{"formula": "MgZrNiCu", "sg": "F-43m", "xc": "r2SCAN", "formation enthalpy [eV/atom]": -0.2}